Computed values

1. trigonal InGaNAs (P3m1): DFT-LDA unit-cell volume 73.21 Å³, number of formula units Z 1, volume per atom 18.30 Å³
2. rhombohedral LaAgSeTe (R3m): PBE+D3(BJ) volume of the conventional unit cell (hexagonal axes, Z = 3) 330.1 Å³, volume per atom 27.51 Å³
3. InZnSiN3 (Cc): PET-OMat-S+D3(BJ) (machine-learned potential) cell volume 285.7 Å³, number of formula units Z 4
4. ScSbTe (Pnma): DFT (PBEsol) unit cell volume (12 atoms) 294.1 Å³
5. cubic Mg3BIn (Pm-3m): MACE-MPA-0 (machine-learned potential) unit cell volume 97.09 Å³, number of atoms in the cell 5
6. FeVS2Cl2 (Cc): r²SCAN+D4 unit-cell volume 961.4 Å³, number of atoms in the cell 48, volume per atom 20.03 Å³
7. 3R-niobium disulfide (R3m): HSE06+D3(BJ) unit cell volume (hexagonal axes, Z = 3) 162.6 Å³
8. rhombohedral Ga5Al2P3Sb4 (R3m): SOGGA unit cell volume (hexagonal axes) 1035 Å³, number of formula units Z 3